Simulation summary

r²SCAN predicts that BaBiPO$_{6}$ (P312, no. 149) has a unit cell volume of 131.6 Å³, a number of formula units Z of 1 and a volume per atom of 14.63 Å³.
GGA-PBE predicts that ordered Sn$_{0.5}$Si$_{4.5}$C (P3, no. 143) has a unit cell volume of 209.8 Å³, a number of atoms in the cell of 12 and a volume per atom of 17.49 Å³.
r²SCAN gives Mn$_{2}$AlO$_{6}$ (Cmmm, no. 65) a unit cell volume (36 atoms) of 327.2 Å³ and a volume per atom of 9.090 Å³.
r²SCAN+SOC gives BaPt2P4 (Immm) a unit cell volume (Z = 2) of 277.6 Å³.
r²SCAN gives Ba$_{2}$GeSe$_{3}$ (P3$_{1}$, no. 144) a unit cell volume of 614.9 Å³, a number of atoms in the cell of 18 and a volume per atom of 34.16 Å³.
r²SCAN predicts that VW (Amm2) has a unit cell volume (16 atoms) of 233.4 Å³.
r²SCAN+rVV10 gives NaCl-type lanthanum monoxide a unit cell volume (Z = 4) of 135.0 Å³.
PET-OMAD-S (machine-learned potential) gives Ti$_{3}$V$_{2}$Si$_{3}$ (P6$_{3}$/mcm, no. 193) a unit cell volume (16 atoms) of 224.6 Å³.
r²SCAN+U gives Zn$_{2}$NpO$_{2}$(PO$_{4}$)$_{2}$ (C2/m, no. 12) a unit cell volume of 381.3 Å³ and a number of formula units Z of 2.
r²SCAN+rVV10 gives LaSeS (P2$_{1}$/c, no. 14) a unit cell volume (Z = 4) of 291.2 Å³.
GGA-PBEsol gives La$_{2}$Al$_{2}$Ge (Cmcm, no. 63) a unit cell volume (Z = 4) of 498.5 Å³.
DFT-LDA predicts that AlB2-type scandium diboride (P6/mmm, no. 191) has a unit cell volume of 28.74 Å³ and a number of formula units Z of 1.